Calculated properties

SevenNet-0 (machine-learned potential) gives theta-Al2O3 in C2/m a unit cell volume (Z = 4) of 192.9 Å³.
PET-MAD-S 1.6 (machine-learned potential) predicts that WTeO6 in Pmm2 has a cell volume V (Z = 1) of 109.5 Å³.
r2SCAN gives monoclinic NiSeS in No. 10 a volume of the conventional unit cell of 103.7 Å³, a number of atoms in the cell of 6 and a volume per atom of 17.28 Å³.
HSE06 gives tetragonal AuAg2Zn in No. 123 a conventional cell volume of 67.36 Å³ and a number of formula units Z of 1.